DFT results

Formula	Space group	Theory	Volume [Å³ per atom]
orthorhombic CaPbGeO4	Fdd2	PBEsol0	14.6